DFT results

crystal; space group; case; method; remark; result; lab value
As2O6Tl; P-31m, trigonal; -; r²SCAN+SOC; -; "σ_a/τ (undoped, 900 K) 0.00084 ×10¹⁸ per Ω m s; relaxation-time-normalized electrical conductivity of the undoped crystal parallel to the c axis at 900 K 0.0010 ×10¹⁸ per Ω m s"; -
BaP2Rh5; Immm, orthorhombic; -; r2SCAN meta-GGA; -; "width of the hyperbolic region 0.00 eV; average imaginary part of the interband relative permittivity (800–2500 nm) 38"; -
Fe4Pt; I4/m, tetragonal; double counting: fixed, bands: r2scan, kelvin: 600; r²SCAN+DMFT at 600 K with a fixed double counting; -; magnetic-ion contribution to the states at the poorer edge of the DMFT gap (0 if there is no gap or a wide band sets it) 0.00 %; -
RbGeIO6; P312; -; r2SCAN meta-GGA; -; calculated min. direct gap (incl. SOC) 3.56 eV; -
Cs5F2H3; C2/m, monoclinic; -; PET-MAD-S 1.6 (machine-learned potential); -; cell volume per atom 29.7 A^3/atom; -
Ca2O12PbTa2Ti2; P1, triclinic; -; HSE06 hybrid DFT; -; "calculated smallest direct gap 3.59 eV; calculated E_g^SOC 3.47 eV"; -
Ba3O; Cmme; -; r²SCAN+rVV10; -; "5p-projected electron count per Ba site in the occupied bands 5.9; occupied Ba 5p band centre relative to E_F -14.40 eV; 2p-projected electron count per O site in the occupied bands 5.2; occupied O 2p band centre relative to E_F -3.76 eV"; -
BP(100) on an AgScO2(01-12) substrate; -; -; r²SCAN+rVV10; -; "shortest interfacial contact distance 1.38 Å; interfacial dipole shift 1.62 eV"; -
K5IrO6; C2/m; -; r2SCAN meta-GGA; -; calculated smallest direct gap 0.20 eV; -
Si2ON2; Cmc21; S on O's site; r²SCAN with HSE06 band edges; -; "ε(1+/0) − E_v 0.81 eV; E_c − ε(1+/0) 5.79 eV; ε(0/2−) − E_v 5.97 eV; E_c − ε(0/2−) 0.64 eV"; -
Ag2CoS6V2; C2/m, monoclinic; -; r2SCAN meta-GGA; -; "3p-projected electron count per S site in the occupied bands 4.6; centre of gravity of the occupied S 3p states with respect to the top of the valence band -3.37 eV"; -
K3O6PrSb2; P-3m1, trigonal; -; r²SCAN shifted to the HSE06 gap; -; "static refractive index n(0) 1.85; optical permittivity ε_opt 3.43; real part of the complex refractive index at 589 nm 1.91; optical birefringence (λ → ∞) 0.071; birefringence at 589 nm 0.090; Abbe number (ν_d) 21"; -
AlCo; Pmmn, orthorhombic; -; DFT (PBEsol); -; cell volume per atom 11.8 A^3/atom; -
Mo5W3; C2, monoclinic; cell parameters taken from Ta3Mo5; HSE06 hybrid DFT; -; calculated energy gap 0.00 eV; -
Co3Ni7; Amm2, orthorhombic; -; r2SCAN meta-GGA; -; "average Bader volume of Co 10.4 Å^3; average Bader volume of Ni 10.7 Å^3"; -
BiCLaNi2; Cmcm, orthorhombic; -; HSE06 hybrid DFT; -; DOS within ~0.2 eV of E_F 0.486 states/eV per atom; -
AmO6OsRa2; Fm-3m, cubic; -; r2SCAN meta-GGA; -; "interband part of Im ε(ω) at a photon energy of 0.5 eV 6.1; interband part of Im ε(ω) at a photon energy of 0.75 eV 3.5; interband part of Im ε(ω) at a photon energy of 1 eV 3.9; interband part of Im ε(ω) at a photon energy of 1.25 eV 3.5; interband part of Im ε(ω) at a photon energy of 1.5 eV 6.9; interband part of Im ε(ω) at a photon energy of 2 eV 1.4"; -
Al2B3N5; I-4m2; at 2 GPa; HSE06+BSE; -; "exciton binding energy (lowest direct state) 0.332 eV; index of refraction n at a wavelength of 589 nm accounting for electron-hole attraction 2.107"; -
Cd3Cl4H2O2; R-3m, rhombohedral; -; HSE06+D3; -; calculated energy gap 1.91 eV; -
benitoite-type BaO9Si4; -; Al(Si), Wyckoff position 2c at (1/3, 2/3, 0); r²SCAN with HSE06 band edges; further charges may be stable; "number of unpaired electrons per defect of charge 0 1; number of unpaired electrons per defect of charge -1 0.00"; -
CaInLa; P6_3/mmc, hexagonal; -; r2SCAN meta-GGA; -; "450 nm reflectance 52 %; 550 nm reflectance 57 %; 633 nm reflectance 56 %; 650 nm reflectance 56 %"; -
cubic Cl3KMn; -; (111) in-plane biaxial strain of -2%; HISS; -; "largest local spin magnetic moment μ_spin 4.595 Bohr magnetons; E_strain 3.995 meV atom⁻¹; mean in-plane normal stress in the tension-positive convention -1.277 GPa"; unstrained Cl3KMn (β, Pnma): ordered moment = 3.78 μB (for Mn, spiral magnetic structure)
BiLa5S4; I4/mmm, tetragonal; -; r²SCAN+rVV10; -; ρ × λ (worst axis) 23.7 ×10⁻¹⁶ Ω m²; -
AuFeNi; Imm2, orthorhombic; -; r2SCAN meta-GGA; -; DOS at E_F with SOC 0.52 per eV per atom; -
Rb2PtS2; Immm; -; DD-r²SCANH with spin-orbit coupling; -; calculated energy gap 2.97 eV; -
Ge4Ni7Ru; P-3m1, trigonal; -; HSE06 hybrid DFT; -; DOS within ~0.4 eV of E_F 0.398 states/eV per atom; -
Li4InO2; P3m1; -; r2SCAN meta-GGA; -; "D_calc 3.74 g/cm3; E_hull (compound itself excluded from the hull) 153 meV atom⁻¹; cohesive energy 3.60 eV atom⁻¹; D(E_F) 0.09 per eV per atom"; -
Ir3Y4; R-3m, rhombohedral; -; r2SCAN meta-GGA; -; density of states at the Fermi level 0.45 per eV per atom; -
Nb2Cr4Al3C3; C2/c; -; r2SCAN meta-GGA; -; "principal component of the electric field gradient at the niobium site -1.29 ×10²¹ V/m²; η of the EFG at Nb 0.21; magnitude of e²qQ/h at the Nb site 9.98 MHz; highest Nb NQR frequency 1.66 MHz"; -
Cu3La3Sb4; I-43d, cubic; Sn(Sb), under the most favorable growth conditions for the defect; r²SCAN with HSE06 band edges; -; formation energy with the Fermi level at midgap 0.76 eV; -
Ba2Pd6PtSb; C2/m, monoclinic; -; r2SCAN meta-GGA; -; "C11 123 GPa; C12 58.3 GPa; C13 60.1 GPa; C22 125 GPa; C23 65.0 GPa; C33 123 GPa"; -
HfMo2O8; P-3m1, trigonal; hole carriers; r²SCAN+SOC; -; "thermopower at 900 K for a doping level of 1e+18 cm⁻³ 894 μV K⁻¹; thermopower at 900 K for a doping level of 1e+19 cm⁻³ 696 μV K⁻¹; thermopower at 900 K for a doping level of 1e+20 cm⁻³ 498 μV K⁻¹; thermopower at 900 K for a doping level of 1e+21 cm⁻³ 300 μV K⁻¹"; -